compound & space group & method & result \\
\hline
BaTbPuO$_6$ & P-31c, #163 & r2SCAN meta-GGA & sizes of spin moments without 4f moments (with spin-orbit coupling, Pu) 1.08 μB; net spin moment without 4f moments (with spin-orbit coupling) 0.95 μB per formula unit \\
Ba$_2$SmOsO$_6$ & Fm-3m, #225 & r2SCAN meta-GGA & sizes of spin moments without 4f moments (with spin-orbit coupling, Os) 1.31 μB \\